Pd₄Y₃ [R3̄, #148], neutral yttrium vacancy, in the yttrium-rich limit
functional: r2SCAN meta-GGA
E_f (unrelaxed): 3.55 eV
change in total magnetization: 0.0 Bohr magnetons

IrCa₆Sr [C2/c, #15], neutral iridium vacancy, in the iridium-rich limit
functional: r2SCAN meta-GGA
E_f (unrelaxed): 1.43 eV

ordered Hg₀.₅Zn₀.₅Te [I4̄2d, #122], neutral zinc vacancy, in the zinc-rich limit
functional: r²SCAN+rVV10
E_f (unrelaxed): 2.45 eV
change in total magnetization: 0.0 Bohr magnetons

Ta₆BaO₁₆ [Amm2, #38], neutral tantalum vacancy, 2b lattice site, (x, y, z) = (0.5, 0, 0.41), Ta-rich chemical potential limit
functional: r2SCAN meta-GGA
E_f (unrelaxed): 20.24 eV
change in total magnetization: 1.1 Bohr magnetons

TaGdNaKO₅ [P4/nmm, #129], neutral tantalum vacancy, in the tantalum-rich limit
functional: r2SCAN meta-GGA
E_f (unrelaxed): 18.39 eV
change in total magnetization: 1 Bohr magnetons

lithium triniobate (LiNb₃O₈) [P2₁/c, #14], neutral lithium vacancy, in the lithium-rich limit
functional: r2SCAN meta-GGA
E_f (unrelaxed): 6.37 eV
change in total magnetization: 1 Bohr magnetons

Fe5Si [P-3m1], neutral Si vacancy, Si-rich
functional: r2SCAN meta-GGA
E_f (unrelaxed): 3.22 eV

ZnCaSr₂ [P4/mmm, #123], neutral zinc vacancy, in the zinc-rich limit
functional: r2SCAN meta-GGA
E_f (unrelaxed): 0.74 eV

ordered Hg₀.₇₅Cd₀.₂₅Te [P4̄3m, #215], neutral tellurium vacancy, in the tellurium-rich limit
functional: r²SCAN+rVV10
remark: ends as Hg on Te's site beside a vacancy of Hg
E_f (unrelaxed): 3.23 eV

IrBi₃O₇ [P1̄, #2], neutral bismuth vacancy, Wyckoff 2i, x = 0.24, y = 0.56, z = 0.36, bismuth-rich growth
functional: r2SCAN meta-GGA
E_f (unrelaxed): 6.15 eV
change in total magnetization: 0.3 Bohr magnetons

Sr2CrN3 [P-1], neutral Cr vacancy, Cr-rich
functional: r2SCAN meta-GGA
E_f (unrelaxed): 9.63 eV
change in total magnetization: 2 Bohr magnetons

InCo₂Ti₂ [Cmmm, #65], neutral titanium vacancy, in the titanium-rich limit
functional: r2SCAN meta-GGA
remark: ends as Co on Ti's site beside a vacancy of Co
E_f (unrelaxed): 3.60 eV
change in total magnetization: 1.7 Bohr magnetons

Hf2InC MAX phase [P63/mmc], neutral In vacancy, In-rich
functional: r2SCAN meta-GGA
E_f (unrelaxed): 3.12 eV

Sc5Se6 [C2/m], neutral Sc vacancy, site 4h at 0 0.16 0.5, Sc-rich
functional: r2SCAN meta-GGA
E_f (unrelaxed): 1.58 eV
change in total magnetization: 0.0 Bohr magnetons

Zn₃P₂S₈ [P4̄n2, #118], neutral phosphorus vacancy, in the phosphorus-rich limit
functional: r2SCAN meta-GGA
remark: ends as S on P's site beside a vacancy of S
E_f (unrelaxed): 7.18 eV
change in total magnetization: 1 Bohr magnetons

monoclinic copper niobate, neutral copper vacancy, in the copper-rich limit
functional: r2SCAN meta-GGA
E_f (unrelaxed): 4.72 eV